Simulation summary

Zr2SiP3 [P-4m2, No. 115]
functional: r2SCAN
ratio of absorption cross-section to particle volume for a small sphere suspended in water at wavelengths of 400 to 700 nm: 9.9 μm²/μm³
ratio of absorption cross-section to particle volume for a small sphere suspended in water at wavelengths of 700 to 1350 nm: 5.4 μm²/μm³

Mg2Ga [Cmcm, No. 63]
functional: r2SCAN
ratio of absorption cross-section to particle volume for a small sphere suspended in water at wavelengths of 400 to 700 nm: 5.6 μm²/μm³
ratio of absorption cross-section to particle volume for a small sphere suspended in water at wavelengths of 700 to 1350 nm: 1.8 μm²/μm³

Ge2AsTe4 [C2/m, No. 12]
functional: r2SCAN+rVV10
ratio of absorption cross-section to particle volume for a small sphere suspended in water at wavelengths of 400 to 700 nm: 11 μm²/μm³
ratio of absorption cross-section to particle volume for a small sphere suspended in water at wavelengths of 700 to 1350 nm: 3.1 μm²/μm³

Sc4Ru3Ag [R-3m, No. 166]
functional: r2SCAN
ratio of absorption cross-section to particle volume for a small sphere suspended in water at wavelengths of 400 to 700 nm: 16 μm²/μm³
ratio of absorption cross-section to particle volume for a small sphere suspended in water at wavelengths of 700 to 1350 nm: 6.9 μm²/μm³